Simulation summary

crystal & symmetry & system & functional & remark & result \\
\hline
Pt$_2$CuS$_4$ & #10 & Cl substituting for S (ClS), Wyckoff position 2m at (0.25, 0, 0.76), chemical-potential limit giving the lowest defect formation energy & r2SCAN with HSE06 band edges & - & formation energy with Fermi level at valence band top (charge +1) 0.38 eV; formation energy with Fermi level at valence band top (charge 0) 1.23 eV; formation energy with Fermi level at valence band top (charge -1) 2.31 eV \\
ordered Ge$_{0.5}$Si$_{0.5}$O$_2$ & #152 & Al substituting for Si (AlSi), at the allowed chemical potentials that minimize its formation energy & r2SCAN with HSE06 band edges & further charges may be stable & formation energy with Fermi level at valence band top (charge 0) 1.86 eV; formation energy with Fermi level at valence band top (charge -1) 4.25 eV \\
C2H5NaO6P2Zn & P21/c & N on O's site, site 4e at 0.38 0.54 0.08, in equilibrium with the phases into which the crystal would decompose & r2SCAN+rVV10 with HSE06 band edges & - & formation energy with Fermi level at valence band top (charge +1) 1.74 eV; formation energy with Fermi level at valence band top (charge 0) 2.18 eV; formation energy with Fermi level at valence band top (charge -1) 5.38 eV \\
Al$_2$Ag$_2$Se$_3$S & #5 & interstitial H ($\mathrm{H_{i}}$), at the allowed chemical potentials that minimize its formation energy & r2SCAN with HSE06 band edges & - & formation energy with Fermi level at valence band top (charge +1) 0.42 eV; formation energy with Fermi level at valence band top (charge 0) 2.25 eV; formation energy with Fermi level at valence band top (charge -1) 3.46 eV \\
15R-zinc sulfide & - & native S interstitial ($\mathrm{S_{i}}$), at the allowed chemical potentials that minimize its formation energy & r2SCAN with HSE06 band edges & - & formation energy with Fermi level at valence band top (charge +1) 1.63 eV; formation energy with Fermi level at valence band top (charge 0) 2.30 eV; formation energy with Fermi level at valence band top (charge -2) 8.39 eV \\
Cd$_3$Mg$_2$TeS$_4$ & #119 & F substituting for S (FS), Wyckoff 4f, x = 0, y = 0.5, z = 0.64, most favourable chemical potentials for this defect & r2SCAN+rVV10 with HSE06 band edges & - & formation energy with Fermi level at valence band top (charge +1) 0.59 eV; formation energy with Fermi level at valence band top (charge 0) 2.25 eV; formation energy with Fermi level at valence band top (charge -1) 3.08 eV \\
Ag$_3$K$_3$As$_2$ & #166 & native Ag interstitial ($\mathrm{Ag_{i}}$), at the allowed chemical potentials that minimize its formation energy & r2SCAN+rVV10 with HSE06 band edges & - & formation energy with Fermi level at valence band top (charge +1) 0.72 eV; formation energy with Fermi level at valence band top (charge 0) 2.30 eV; formation energy with Fermi level at valence band top (charge -1) 4.25 eV \\
CaSrTeSe & #160 & La substituting for Sr (LaSr), at the allowed chemical potentials that minimize its formation energy & r2SCAN+rVV10 with HSE06 band edges & - & formation energy with Fermi level at valence band top (charge +1) -1.80 eV; formation energy with Fermi level at valence band top (charge 0) 0.57 eV \\
LiInMo3O8 & P3m1 & V on Li's site, in the growth that favours it most & r2SCAN with HSE06 band edges & further charges may be stable & formation energy with Fermi level at valence band top (charge +2) -1.91 eV; formation energy with Fermi level at valence band top (charge +1) -0.69 eV \\
MgBaTe$_2$ & #62 & K substituting for Ba (KBa), at the allowed chemical potentials that minimize its formation energy & r2SCAN+rVV10 with HSE06 band edges & further charges may be stable & formation energy with Fermi level at valence band top (charge 0) 0.14 eV; formation energy with Fermi level at valence band top (charge -1) 0.64 eV \\
MgAg$_2$SiTe$_4$ & #121 & Ag vacancy defect (VAg), at the allowed chemical potentials that minimize its formation energy & r2SCAN+rVV10 with HSE06 band edges & - & formation energy with Fermi level at valence band top (charge 0) 0.59 eV; formation energy with Fermi level at valence band top (charge -1) 0.67 eV \\
W3Te2Se4 & P-6m2 & Se on W's site, site 1a at 0 0 0, in the growth that favours it most & r2SCAN+rVV10 with HSE06 band edges & - & formation energy with Fermi level at valence band top (charge +2) 3.08 eV; formation energy with Fermi level at valence band top (charge +1) 3.34 eV; formation energy with Fermi level at valence band top (charge 0) 3.80 eV; formation energy with Fermi level at valence band top (charge -1) 4.67 eV; formation energy with Fermi level at valence band top (charge -2) 5.54 eV \\
Aurivillius-phase SrBi2Ta2O9 & Cmc21 & interstitial H, in the growth that favours it most & r2SCAN with HSE06 band edges & further charges may be stable & formation energy with Fermi level at valence band top (charge -1) 5.39 eV \\
HfCu$_2$Se$_3$ & #12 & As substituting for Se (AsSe), Wyckoff position 4i (0.25, 0, 0.22), at the chemical potential limit that most favours the defect & r2SCAN with HSE06 band edges & - & formation energy with Fermi level at valence band top (charge 0) 1.26 eV; formation energy with Fermi level at valence band top (charge -1) 1.30 eV \\
β-vanadium pentoxide & #11 & N substituting for O ($\mathrm{N_{O}}$), 2e site (0.44, 0.25, 0.32), in equilibrium with the decomposition products of the host & r2SCAN+rVV10 with HSE06 band edges & further charges may be stable & formation energy with Fermi level at valence band top (charge +3) -0.06 eV; formation energy with Fermi level at valence band top (charge +2) 0.98 eV; formation energy with Fermi level at valence band top (charge +1) 2.81 eV; formation energy with Fermi level at valence band top (charge 0) 4.71 eV; formation energy with Fermi level at valence band top (charge -1) 6.18 eV \\
cesium tetrafluoroborate & #62 & Si substituting for B (SiB), at the allowed chemical potentials that minimize its formation energy & r2SCAN with HSE06 band edges & - & formation energy with Fermi level at valence band top (charge +1) -5.05 eV; formation energy with Fermi level at valence band top (charge 0) 1.80 eV; formation energy with Fermi level at valence band top (charge -1) 9.42 eV \\
CsTmZnSe3 & Cmcm & Zn vacancy, in the growth that favours it most & r2SCAN+rVV10 with HSE06 band edges & further charges may be stable & formation energy with Fermi level at valence band top (charge +2) 1.15 eV; formation energy with Fermi level at valence band top (charge 0) 1.51 eV; formation energy with Fermi level at valence band top (charge -1) 1.91 eV; formation energy with Fermi level at valence band top (charge -2) 3.00 eV \\
ordered Zr$_{0.75}$Ti$_{0.25}$O$_2$ & #121 & Mn substituting for Zr (MnZr), Wyckoff 4d, x = 0, y = 0.5, z = 0.25, most favourable chemical potentials for this defect & r2SCAN with HSE06 band edges & - & formation energy with Fermi level at valence band top (charge +1) -0.34 eV; formation energy with Fermi level at valence band top (charge -1) 3.50 eV; formation energy with Fermi level at valence band top (charge -2) 6.37 eV \\
Cu$_2$P$_7$ & #12 & Se substituting for P (SeP), 8j site at (0.12, 0.34, 0.17), most favorable growth conditions for the defect & r2SCAN with HSE06 band edges & - & formation energy with Fermi level at valence band top (charge +1) 0.44 eV; formation energy with Fermi level at valence band top (charge 0) 0.91 eV; formation energy with Fermi level at valence band top (charge -1) 1.89 eV \\
CaTi2O4-type magnesium aluminate & - & native Al interstitial ($\mathrm{Al_{i}}$), at the allowed chemical potentials that minimize its formation energy & r2SCAN with HSE06 band edges & further charges may be stable & formation energy with Fermi level at valence band top (charge +3) -6.42 eV; formation energy with Fermi level at valence band top (charge +2) -1.31 eV; formation energy with Fermi level at valence band top (charge +1) 3.58 eV \\
As$_2$SeS$_2$ & #14 & native S interstitial ($\mathrm{S_{i}}$), at the allowed chemical potentials that minimize its formation energy & r2SCAN+rVV10 with HSE06 band edges & - & formation energy with Fermi level at valence band top (charge +2) 0.45 eV; formation energy with Fermi level at valence band top (charge +1) 0.59 eV; formation energy with Fermi level at valence band top (charge 0) 0.81 eV; formation energy with Fermi level at valence band top (charge -2) 4.73 eV \\
TaRhSr$_4$O$_8$ & #65 & Rh-on-Ta antisite (RhTa), at the allowed chemical potentials that minimize its formation energy & r2SCAN with HSE06 band edges & - & formation energy with Fermi level at valence band top (charge -2) 2.71 eV; formation energy with Fermi level at valence band top (charge -3) 5.80 eV; formation energy with Fermi level at valence band top (charge -4) 9.53 eV \\
Mg2TaN3 & C2/m & Cr on Mg's site, site 2d at 0 0.5 0.5, in the growth that favours it most & r2SCAN with HSE06 band edges & further charges may be stable & formation energy with Fermi level at valence band top (charge +4) -2.93 eV; formation energy with Fermi level at valence band top (charge +3) -2.71 eV; formation energy with Fermi level at valence band top (charge +2) -2.34 eV; formation energy with Fermi level at valence band top (charge +1) -1.87 eV \\
ordered Mg$_{0.125}$Cd$_{0.875}$Te & #216 & Al substituting for Mg (AlMg), at the allowed chemical potentials that minimize its formation energy & r2SCAN+rVV10 with HSE06 band edges & further charges may be stable & formation energy with Fermi level at valence band top (charge +1) -0.97 eV; formation energy with Fermi level at valence band top (charge 0) 0.77 eV \\
ordered Ga$_{1.5}$Al$_{0.5}$O$_3$ & #148 & Mg substituting for Ga (MgGa), Wyckoff position 6c at (0, 0, 0.18), growth conditions giving the defect its lowest formation energy & r2SCAN with HSE06 band edges & - & formation energy with Fermi level at valence band top (charge +3) 2.12 eV; formation energy with Fermi level at valence band top (charge +1) 1.75 eV; formation energy with Fermi level at valence band top (charge 0) 1.92 eV; formation energy with Fermi level at valence band top (charge -1) 3.22 eV \\
tin monoxide & #31 & Li substituting for Sn (LiSn), at the allowed chemical potentials that minimize its formation energy & r2SCAN+rVV10 with HSE06 band edges & further charges may be stable & formation energy with Fermi level at valence band top (charge +1) 1.70 eV; formation energy with Fermi level at valence band top (charge -1) 1.89 eV \\
SnZnBaS$_4$ & #43 & Zn vacancy defect (VZn), 16b lattice site, (x, y, z) = (0.07, 0.13, 0.21), growth limit where this defect forms most easily & r2SCAN+rVV10 with HSE06 band edges & further charges may be stable & formation energy with Fermi level at valence band top (charge +2) 0.32 eV; formation energy with Fermi level at valence band top (charge 0) 2.01 eV; formation energy with Fermi level at valence band top (charge -1) 3.21 eV; formation energy with Fermi level at valence band top (charge -2) 4.87 eV \\
ZnAg$_2$SiTe$_4$ & #82 & Li substituting for Zn (LiZn), at the allowed chemical potentials that minimize its formation energy & r2SCAN+rVV10 with HSE06 band edges & - & formation energy with Fermi level at valence band top (charge 0) 0.67 eV; formation energy with Fermi level at valence band top (charge -1) 0.72 eV \\
ordered Hg$_{0.25}$Cd$_{0.75}$Se & #215 & Se-on-Cd antisite (SeCd), at the allowed chemical potentials that minimize its formation energy & r2SCAN+rVV10 with HSE06 band edges & - & formation energy with Fermi level at valence band top (charge +2) 0.87 eV; formation energy with Fermi level at valence band top (charge +1) 1.09 eV; formation energy with Fermi level at valence band top (charge 0) 1.50 eV; formation energy with Fermi level at valence band top (charge -1) 2.84 eV; formation energy with Fermi level at valence band top (charge -2) 4.02 eV \\
magnesium metaphosphate & #15 & Zn substituting for Mg (ZnMg), Wyckoff position 4c at (0.25, 0.25, 0), growth conditions giving the defect its lowest formation energy & r2SCAN with HSE06 band edges & - & formation energy with Fermi level at valence band top (charge 0) 0.10 eV; formation energy with Fermi level at valence band top (charge -1) 8.47 eV; formation energy with Fermi level at valence band top (charge -2) 15.88 eV \\
ordered Cd$_{0.75}$Zn$_{0.25}$S & #215 & Cd-on-Zn antisite (CdZn), at the allowed chemical potentials that minimize its formation energy & r2SCAN with HSE06 band edges & - & formation energy with Fermi level at valence band top (charge +2) 0.78 eV; formation energy with Fermi level at valence band top (charge 0) -0.02 eV \\
CuMg2InS4 & I-42m & In vacancy, in the growth that favours it most & r2SCAN with HSE06 band edges & further charges may be stable & formation energy with Fermi level at valence band top (charge +3) 2.97 eV; formation energy with Fermi level at valence band top (charge +2) 2.62 eV; formation energy with Fermi level at valence band top (charge +1) 2.98 eV; formation energy with Fermi level at valence band top (charge -2) 5.45 eV \\